{"formula": "intermetallic Ti₂Ru₃Ga", "sg": "P4/mmm", "xc": "DFT-r2SCAN", "mean Bader basin volume (Ti) [Å³]": 9.0, "mean Bader basin volume (Ru) [Å³]": 18.4, "mean Bader basin volume (Ga) [Å³]": 11.6}
{"formula": "bismuth indium tantalum oxide Bi₂InTaO₇", "sg": "Imma", "xc": "DFT-r2SCAN", "distance to the next valence band [eV]": 0.03}
{"formula": "WSe₂(0001)/AlP(110)", "xc": "r2SCAN+rVV10", "work of separation [J/m²]": 0.254, "shortest distance across [Å]": 3.38, "interface dipole [eV]": -0.0754}
{"formula": "Li₄(OH)₃Cl", "sg": "P2₁/m", "case": "electrons", "xc": "HSE06 + SOC", "Seebeck coefficient at 900 K (doping 1e+18 per cm³) [μV/K]": -574, "Seebeck coefficient at 900 K (doping 1e+19 per cm³) [μV/K]": -377, "Seebeck coefficient at 900 K (doping 1e+20 per cm³) [μV/K]": -189}
{"formula": "yttrium magnesium titanium nitride Y₂MgTiN", "sg": "P4/mmm", "xc": "DFT-r2SCAN", "permittivity at 633 nm (ε1)": 4.0, "permittivity at 633 nm (ε2)": 15}
{"formula": "C12H8Ag2N4", "sg": "C2/c", "xc": "DFT-HSE06", "calculated least direct gap [eV]": 3.45, "calculated band gap with spin-orbit coupling [eV]": 3.30}
{"formula": "Ni₂MnGeO₆", "sg": "R3", "xc": "r2SCAN+U", "shear modulus [GPa]": 117, "Young's modulus [GPa]": 297, "Poisson ratio": 0.27, "density [g/cm³]": 6.01, "hydrostatic bulk modulus [GPa]": 218, "universal anisotropy index": 0.08}
{"formula": "HfTiS₂Se₂", "sg": "P2/m", "case": "sheet, 2 layers", "xc": "r2SCAN+D3(BJ)", "cleavage energy [J/m2]": 0.4}
{"formula": "intermetallic Rh₅PtNi₄", "sg": "P3m1", "case": "-2.4% uniaxial strain along [0001]", "xc": "DFT-PBEsol", "density of states within about 0.2 eV of the Fermi level [states/eV per atom]": 1.859, "spin polarisation near the Fermi level [%]": -13.76, "largest spin moment on one atom [μB]": 0.763, "energy relative to the unstrained cell [meV/atom]": 6.833, "uniaxial stress, positive in tension [GPa]": -7.177}
{"formula": "niobium chromium silicide NbCrSi", "sg": "P6̄2m", "xc": "DFT-r2SCAN", "mean Bader basin volume (Nb) [Å³]": 14.8, "mean Bader basin volume (Cr) [Å³]": 11.8, "mean Bader basin volume (Si) [Å³]": 17.4}
{"formula": "intermetallic Zr₂Cu₃Zn", "sg": "P6₃/mmc", "xc": "DFT-r2SCAN", "resistivity times mean free path along worst axis [×10⁻¹⁶ Ω m²]": 13.3, "spin polarisation of current [%]": -16}
{"formula": "intermetallic TiTa₂Pt", "sg": "Ama2", "xc": "DFT-r2SCAN", "elastic constant (C44) [GPa]": 159, "elastic constant (C55) [GPa]": 94.7, "elastic constant (C66) [GPa]": 94.2}
{"formula": "intermetallic FeCo₂Pt₆", "sg": "P3̄1m", "xc": "DFT-r2SCAN", "shear modulus [GPa]": 77, "Young's modulus [GPa]": 209}
{"formula": "(201̄)-oriented TlSeS surface", "sg": "C2", "xc": "r2SCAN+rVV10", "surface ionization energy [eV]": 5.1}
{"formula": "C20H30Cl2O2P2Pt", "sg": "P-1", "xc": "r2SCAN+rVV10 shifted to the HSE06 gap", "onset of direct absorption at 1 per μm [eV]": 4.31, "calculated onset above band gap [eV]": 0.07, "onset of direct absorption at 10 per μm [eV]": 4.57, "direct absorption at 589 nm [per μm]": 0.00, "efficiency of an ideal solar cell 0.5 μm thick by direct absorption [%]": 0.0}
{"formula": "calcium chromium cobalt carbide CaCrCoC₂", "sg": "I4̄m2", "case": "spins parallel", "xc": "DFT (LDA)", "remark": "doubtful: the run may have ended in a false, metastable or unconverged electronic or spin state", "magnetic moment [μB/atom]": 0.0}
{"formula": "C₂₀H₂₀F₆O₄PS₁₂", "sg": "P1̄", "case": "neutral O vacancy, site 2i at 0.24 0.56 0.17, O-rich", "xc": "r2SCAN+rVV10", "unrelaxed formation energy [eV]": 4.16}
{"formula": "intermetallic Mg₂PdSn", "sg": "P4/mmm", "xc": "DFT-r2SCAN", "interband ε2 (3 eV)": 9.0, "interband ε2 (5 eV)": 4.2}
{"formula": "intermetallic Ba₂Au₂Sn", "sg": "C2/m", "xc": "DFT-r2SCAN", "remark": "doubtful: two programs disagree under PBEsol", "lattice constant b [Å]": 9.617}
{"formula": "Nb₃SbTe₃", "sg": "P6₃/m", "xc": "r2SCAN+rVV10", "volume [Å³/atom]": 26}
{"formula": "La2YIr9", "sg": "R-3m", "xc": "DFT-r2SCAN", "interband ε2 (3 eV)": 18, "interband ε2 (5 eV)": 9.6}
{"formula": "intermetallic MoAl", "sg": "Pmma", "xc": "DFT-PBEsol", "lowest optical phonon at the zone centre (negative if imaginary) [cm⁻¹]": 46.98}
{"formula": "intermetallic ScZrCu", "sg": "I4mm", "xc": "DFT-r2SCAN", "permittivity at 633 nm (ε1)": -1.0, "permittivity at 633 nm (ε2)": 23}
{"formula": "thallium indium selenide Tl₂In₂Se₃", "sg": "P6̄2m", "case": "(0001) facet", "xc": "r2SCAN+rVV10", "surface energy [J/m2]": 0.3}